{"formula": "orthorhombic MoMnS₄", "sg": "Cmm2, no. 35", "xc": "r2SCAN+rVV10", "remark": "elastically unstable", "C11 [GPa]": 182, "C12 [GPa]": 19.2, "C13 [GPa]": 27.3, "C22 [GPa]": 42.2, "C23 [GPa]": 9.5, "C33 [GPa]": 154}
{"formula": "Pt2SnO6", "sg": "C2/m", "xc": "r2SCAN+rVV10", "C46 [GPa]": 52.2}